First-principles data

Ga3Bi(0001) surface (P6_3/mmc, #194), 11.5 Å slab; LDA (remark: doubtful: it includes the strain energy of another functional's geometry); surface energy per unit area: 0.59 J m⁻²
PtSn3Se4S4(01-18) surface (P-3m1, #164); r2SCAN+rVV10; surface energy per unit area: 0.49 J m⁻²